Computed values

| Crystal | Space group | Functional | Result |
|---|---|---|---|
| BaCuP | P6_3/mmc | r2SCAN | energy above the convex hull 0.0 meV atom⁻¹; cohesive energy (E_coh) 3.99 eV atom⁻¹; DOS(E_F) 0.08 per eV per atom; Sommerfeld constant without mass enhancement 0.54 mJ/(mol K²); theoretical density 5.51 g/cc |
| Ni2PdTe4 | Fd-3m | r2SCAN | energy above the convex hull 0.0 meV atom⁻¹; cohesive energy (E_coh) 3.48 eV atom⁻¹; DOS(E_F) 0.51 per eV per atom; Sommerfeld constant without mass enhancement 8.47 mJ/(mol K²); theoretical density 7.58 g/cc; formation energy with SOC -0.261 eV atom⁻¹ |
| Zr2Ir3PtSi4 | P-4m2 | r2SCAN | energy above the convex hull 46 meV atom⁻¹; cohesive energy (E_coh) 6.70 eV atom⁻¹; DOS(E_F) 0.28 per eV per atom; Sommerfeld constant without mass enhancement 6.7 mJ/(mol K²); theoretical density 11.22 g/cc; formation energy with SOC -0.974 eV atom⁻¹ |
| Sc3PdCu2Al3 | P-62m | r2SCAN | energy above the convex hull 15 meV atom⁻¹; cohesive energy (E_coh) 4.47 eV atom⁻¹; DOS(E_F) 0.50 per eV per atom; Sommerfeld constant without mass enhancement 10.71 mJ/(mol K²); theoretical density 4.89 g/cc |
| V2Pd8Ag | C2/m | r2SCAN | energy above the convex hull 28 meV atom⁻¹; cohesive energy (E_coh) 4.29 eV atom⁻¹; DOS(E_F) 0.76 per eV per atom; Sommerfeld constant without mass enhancement 19.7 mJ/(mol K²); theoretical density 10.75 g/cc |
| Mg3Pd2Ga7 | R-3m | r2SCAN | energy above the convex hull 108 meV atom⁻¹; cohesive energy (E_coh) 3.02 eV atom⁻¹; DOS(E_F) 0.34 per eV per atom; Sommerfeld constant without mass enhancement 9.6 mJ/(mol K²); theoretical density 6.16 g/cc |
| CoPt3 | P4/mmm | r2SCAN | energy above the convex hull 23 meV atom⁻¹; cohesive energy (E_coh) 5.55 eV atom⁻¹; DOS(E_F) 0.77 per eV per atom; Sommerfeld constant without mass enhancement 7.20 mJ/(mol K²); theoretical density 18.67 g/cc; formation energy with SOC -0.099 eV atom⁻¹ |
| BaYAl | Cmcm | r2SCAN+rVV10 | energy above the convex hull 95 meV atom⁻¹; cohesive energy (E_coh) 3.67 eV atom⁻¹; DOS(E_F) 0.71 per eV per atom; Sommerfeld constant without mass enhancement 5.04 mJ/(mol K²); theoretical density 3.73 g/cc |
| Ba2Au3In4Sb | P-4m2 | r2SCAN | energy above the convex hull 77 meV atom⁻¹; cohesive energy (E_coh) 3.28 eV atom⁻¹; DOS(E_F) 0.39 per eV per atom; Sommerfeld constant without mass enhancement 9.2 mJ/(mol K²); theoretical density 8.75 g/cc; formation energy with SOC -0.635 eV atom⁻¹ |
| Mg2Rh5PtB2 | P4/mbm | r2SCAN | energy above the convex hull 23 meV atom⁻¹; cohesive energy (E_coh) 5.35 eV atom⁻¹; DOS(E_F) 0.74 per eV per atom; Sommerfeld constant without mass enhancement 17.5 mJ/(mol K²); theoretical density 9.81 g/cc; formation energy with SOC -0.486 eV atom⁻¹ |
| K4Y3PaTe8 | R-3m | r2SCAN+rVV10 | energy above the convex hull 16 meV atom⁻¹; cohesive energy (E_coh) 4.25 eV atom⁻¹; DOS(E_F) 0.34 per eV per atom; Sommerfeld constant without mass enhancement 13.0 mJ/(mol K²); theoretical density 4.93 g/cc; formation energy with SOC -1.514 eV atom⁻¹ |
| Cs3Tl2NpSe6 | C2/m | r2SCAN+rVV10 | energy above the convex hull 93 meV atom⁻¹; cohesive energy (E_coh) 3.42 eV atom⁻¹; DOS(E_F) 0.43 per eV per atom; Sommerfeld constant without mass enhancement 12.1 mJ/(mol K²); theoretical density 6.39 g/cc; formation energy with SOC -1.054 eV atom⁻¹ |
| ScMg2CBi | P4/mmm | r2SCAN | energy above the convex hull 2 meV atom⁻¹; cohesive energy (E_coh) 3.88 eV atom⁻¹; DOS(E_F) 0.09 per eV per atom; Sommerfeld constant without mass enhancement 1.10 mJ/(mol K²); theoretical density 5.71 g/cc; formation energy with SOC -0.393 eV atom⁻¹ |
| Hf2MnCo | Fm-3m | r2SCAN | energy above the convex hull 85 meV atom⁻¹; cohesive energy (E_coh) 5.36 eV atom⁻¹; DOS(E_F) 0.35 per eV per atom; Sommerfeld constant without mass enhancement 3.28 mJ/(mol K²); theoretical density 12.58 g/cc; formation energy with SOC -0.205 eV atom⁻¹ |
| Ti6RuTe2 | P-62m | r2SCAN | energy above the convex hull 110 meV atom⁻¹; cohesive energy (E_coh) 4.80 eV atom⁻¹; DOS(E_F) 0.85 per eV per atom; Sommerfeld constant without mass enhancement 18.09 mJ/(mol K²); theoretical density 6.66 g/cc; formation energy with SOC -0.471 eV atom⁻¹ |
| HfTiMoPt | F-43m | r2SCAN | energy above the convex hull 52 meV atom⁻¹; cohesive energy (E_coh) 6.25 eV atom⁻¹; DOS(E_F) 0.37 per eV per atom; Sommerfeld constant without mass enhancement 3.52 mJ/(mol K²); theoretical density 12.94 g/cc; formation energy with SOC -0.664 eV atom⁻¹ |
| SrIn12Bi6 | R-3 | r2SCAN+rVV10 | energy above the convex hull 80 meV atom⁻¹; cohesive energy (E_coh) 2.64 eV atom⁻¹; DOS(E_F) 0.47 per eV per atom; Sommerfeld constant without mass enhancement 20.9 mJ/(mol K²); theoretical density 8.02 g/cc; formation energy with SOC -0.066 eV atom⁻¹ |
| La7Pt2Ag | P4/mbm | r2SCAN | energy above the convex hull 0.0 meV atom⁻¹; cohesive energy (E_coh) 4.79 eV atom⁻¹; DOS(E_F) 1.05 per eV per atom; Sommerfeld constant without mass enhancement 24.8 mJ/(mol K²); theoretical density 7.79 g/cc; formation energy with SOC -0.608 eV atom⁻¹ |
| Rb5Np2F12 | P-1 | r2SCAN+U | energy above the convex hull 49 meV atom⁻¹; DOS(E_F) 0.49 per eV per atom; Sommerfeld constant without mass enhancement 21.8 mJ/(mol K²); theoretical density 4.90 g/cc; Fermi-level density of states g(E_F) in the presence of SOC 0.52 per eV per atom |
| La2Ni6B | R-3m | r2SCAN | energy above the convex hull 172 meV atom⁻¹; cohesive energy (E_coh) 4.85 eV atom⁻¹; DOS(E_F) 0.31 per eV per atom; Sommerfeld constant without mass enhancement 6.57 mJ/(mol K²); theoretical density 8.37 g/cc |
| Sc6Cu2O | P2_1/c | r2SCAN | energy above the convex hull 20 meV atom⁻¹; cohesive energy (E_coh) 4.74 eV atom⁻¹; DOS(E_F) 0.13 per eV per atom; Sommerfeld constant without mass enhancement 2.70 mJ/(mol K²); theoretical density 4.19 g/cc |
| Sr2Pt4Sn3Ge | P-4m2 | r2SCAN | energy above the convex hull 38 meV atom⁻¹; cohesive energy (E_coh) 4.82 eV atom⁻¹; DOS(E_F) 0.43 per eV per atom; Sommerfeld constant without mass enhancement 10.1 mJ/(mol K²); theoretical density 10.25 g/cc; formation energy with SOC -0.794 eV atom⁻¹ |
| Fe5PdPt6 | Cmmm | r2SCAN | energy above the convex hull 0.0 meV atom⁻¹; cohesive energy (E_coh) 5.44 eV atom⁻¹; DOS(E_F) 0.52 per eV per atom; Sommerfeld constant without mass enhancement 14.9 mJ/(mol K²); theoretical density 15.18 g/cc; formation energy with SOC -0.300 eV atom⁻¹ |
| Ga8Ge | Fmmm | r2SCAN | energy above the convex hull 136 meV atom⁻¹; cohesive energy (E_coh) 2.82 eV atom⁻¹; DOS(E_F) 0.39 per eV per atom; Sommerfeld constant without mass enhancement 8.28 mJ/(mol K²); theoretical density 6.41 g/cc |